| compound | space group | theory | result |
|---|---|---|---|
| FrF2 | I4/mmm | r²SCAN | unit cell volume (6 atoms) 147.8 Å³; volume per atom 24.64 Å³ |
| W8CoLu7O32 | C2 | r²SCAN+U | unit cell volume (192 atoms) 2262 Å³ |
| ZrHf3O | Cm | r²SCAN | unit cell volume 371.6 Å³; number of formula units Z 4 |
| NbTaN2 | Imm2 | r²SCAN | unit cell volume (8 atoms) 86.70 Å³ |
| Mg4ZnAl | I422 | SCAN | unit cell volume 240.1 Å³; number of atoms in the cell 12 |
| CuCaAs | P6_3/mmc | r²SCAN | unit cell volume (Z = 2) 119.0 Å³ |
| Ni4GeSi | P4/mmm | HSE | unit cell volume 75.48 Å³; number of atoms in the cell 6; volume per atom 12.58 Å³ |
| BaMgGa2Al | I-4m2 | LDA | unit cell volume 226.1 Å³; number of atoms in the cell 10 |